First-principles data

hexagonal CoGa3La3Sn2 (P-62m)
functional: r2SCAN
PDOS(EF) of tin 5p orbitals per eV per atom of Sn: 0.21

orthorhombic Ca2Sb2Zn (Pnma)
functional: r2SCAN+rVV10
formation energy: -1.0 eV atom⁻¹

La3Mg3Pd2In (P-62m)
functional: r2SCAN
electronic density of states at the Fermi level N(EF): 0.56 per eV per atom

rhombohedral magnesium orthotellurate (R3), point defect Mg_{Te}
functional: r2SCAN with HSE06 band edges
remark: further charges may be stable
(3-/4-) thermodynamic transition level above the valence band edge: 4.87 eV
(3-/4-) thermodynamic transition level below the conduction band edge: 0.17 eV

orthorhombic As3CsSi3 (Pbam)
functional: HSE06
theoretical smallest direct band-gap energy Eg,dir: 1.87 eV
theoretical band gap in the presence of spin-orbit coupling: 1.85 eV

orthorhombic CuNTi3 (Cmcm)
functional: r2SCAN
PDOS(EF) of titanium 3d orbitals per eV per atom of Ti: 1.01
PDOS(EF) of copper 3d orbitals per eV per atom of Cu: 0.21
PDOS(EF) of nitrogen 2p orbitals per eV per atom of N: 0.038

orthorhombic O3PdSr2 (Immm), start: r²SCAN
functional: G0W0@r2SCAN
minimum over k of Ec(k) − Ev(k) in r2SCAN-based G0W0: 2.57 eV
ΔEg (direct minus fundamental, G0W0 from r²SCAN): 0.40 eV

monoclinic FNa3O9Si3Sn (C2/m), 119Sn Mössbauer spectroscopy
functional: r2SCAN
tin isomer shift referenced to SnO2 or CaSnO3: -0.14 mm/s
Mössbauer quadrupole splitting of tin: -0.32 mm/s
electric field gradient Vzz at Sn: 3.80 ×10²¹ V/m²
Sn quadrupolar asymmetry parameter ηQ: 0.15

WCu2Al (P4/mmm)
functional: HSE06
D(E) averaged from about 0.2 eV below to about 0.2 eV above EF: 0.190 states/eV per atom
Fermi velocity averaged over the Fermi surface: 8.659 10⁵ m/s
Voigt–Reuss–Hill shear modulus: 92.42 GPa
isotropic Young's modulus in the Voigt–Reuss–Hill (VRH) scheme: 237.3 GPa
elastic constant C11: 315.9 GPa
elastic constant C12: 119.5 GPa

tetragonal AgIn2Ni3Zr2 (P-4m2), under uniaxial strain of +3% in the [001] direction
functional: HSE06
mean atomic volume: 16 Å^3/atom

rhombohedral In6S2Se3 (R-3m)
functional: r2SCAN+rVV10
phonon free energy Fph(50 K): 19 meV per atom
phonon free energy Fph(100 K): 11 meV per atom
phonon free energy Fph(200 K): -18 meV per atom
phonon free energy Fph(298 K): -59 meV per atom
phonon free energy Fph(600 K): -228 meV per atom
phonon free energy Fph(1000 K): -513 meV per atom

tetragonal AgAlCd2S4 (I-42m)
functional: r2SCAN
theoretical Eg: 1.8 eV

MgO2H2(0001) [P-3m1] on a WS2(0001) [P63/mmc] substrate
functional: r2SCAN+rVV10
work of separation: 0.310 J/m^2
minimum atom–atom distance between film and substrate: 2.76 angstrom
interface dipole (ID): -0.386 eV

triclinic C4H4O2 (P-1)
functional: r2SCAN+rVV10
dNN(H–O): 1.02 angstrom
dNN(C–H): 1.09 angstrom
smallest carbon–carbon separation d_min: 1.21 angstrom
dNN(C–O): 1.24 angstrom

tetragonal MgPRb (P4/nmm)
functional: r2SCAN+rVV10 shifted to the HSE06 gap
theoretical onset–gap separation (E_onset − E_gap): 0.12 eV
optical absorption edge at 10 μm⁻¹ (direct transitions only): 3.26 eV
α_direct at λ = 589 nm: 0.00 per μm
ideal solar cell efficiency for a 0.5 μm thick absorber with direct absorption only: 11.4 %

triclinic C28H28CuN14 (P-1)
functional: r2SCAN+rVV10 shifted to the HSE06 gap
refractive index n at 41° from [010] (λ = 589 nm): 1.71
refractive index at 589 nm at 32° to the c axis: 1.73
real part of the refractive index at 589 nm with the electric field 30° off the a axis: 1.85